Compound, Symmetry, Functional, Remark, Result
NiO2Rh, Pmmm, r2SCAN+U, -, magnetic moment 0.00 μB per formula unit
Li2O2Pd, Immm, DFT-r2SCAN, -, total spin moment 0.00 μB/formula unit
BCo2, I4/mcm, LAK, -, magnetic moment per formula unit 2.9 μB
Co5Ga, Cmmm, DFT (LDA), -, net magnetic moment 6.29 μB per formula unit
Na2BaZnAs2, Pmc21, DFT-r2SCAN, -, total spin moment per formula unit 0.00 μB
ScMoGe, P-62m, DFT-r2SCAN, the magnetic order is undecided, net moment per formula unit 0.79 μB
Al22CuFe11, P4mm, DFT-r2SCAN, -, net magnetic moment 0.00 μB per formula unit
PbFCl-type ClGdO, -, r2SCAN+rVV10, -, magnetic moment 0.00 μB/formula unit
Fe2Ni5Pt, Cmmm, DFT-r2SCAN, another spin order may be lower, net moment 10.41 μB/formula unit
Au2RuSe3, P1, r2SCAN+rVV10, -, magnetic moment per formula unit 0.00 μB
U2NiAgSn2, P-6m2, r2SCAN+SOC, another spin order may be lower, magnetic moment 5.76 μB/formula unit
In2MoO6, P321, r2SCAN+U+rVV10, -, total spin moment 0.00 μB per formula unit
NdAg2Si2, I4/mmm, DFT-r2SCAN, 4f moments left out, net moment 0.00 μB/formula unit
CdSb2, I4122, r2SCAN+rVV10, -, magnetic moment 0.00 μB/formula unit
O4TiV2, P-1, r2SCANh, -, net moment per formula unit 0.00 μB
KAgTiF7, P21, r2SCAN+U, -, net magnetic moment 0.00 μB/formula unit
CaCs4Np3O12, Im-3m, DFT-r2SCAN, -, total spin moment 0.00 μB per formula unit
AgCMnSc2, P4/mmm, DFT-r2SCAN, not the ground state, net moment 3.05 μB/formula unit
C2CsLuO6, R-3m, DFT-HSE06, -, total spin moment 0.00 μB/formula unit
Hf8N12Pb6Sc7, P-31m, DFT-r2SCAN, -, total spin moment 0.00 μB per formula unit
Ag3O4V, R3c, DFT-r2SCAN, -, net moment 0.00 μB/formula unit
F7K2MgV, Imma, PBE+U, another spin order may be lower, total magnetic moment 2.00 μB/formula unit
Cd2CuInSe4, I-42m, r2SCAN+rVV10, -, magnetic moment 0.00 μB per formula unit
CCoIr2Mg, P4/mmm, DFT-PBEsol, doubtful, magnetic moment 0.35 μB per formula unit
Co7Cu2Y3, R-3m, r2SCAN+rVV10, -, total magnetic moment 8.72 μB/formula unit
As4CaFe4Rb, P4/mmm, DFT-r2SCAN, -, total spin moment per formula unit 0.00 μB
Ga22Li11Pt4Rh7, C2/m, DFT-r2SCAN, -, magnetic moment 0.00 μB/formula unit
AlCaTbTe4, Pnma, r2SCAN+rVV10, 4f moments left out, net magnetic moment 0.00 μB per formula unit
Mn2O3Rb, C2221, r2SCAN+U, -, net moment per formula unit 0.00 μB
K2AuCoO4, Pm, r2SCAN+rVV10, -, total spin moment per formula unit 0.00 μB
NbO6Ra2Sc, P4mm, DFT-r2SCAN, -, net magnetic moment 0.00 μB/formula unit
Mn2NaO12Pb2V3, I41/acd, r2SCAN+U, -, magnetic moment per formula unit 0.00 μB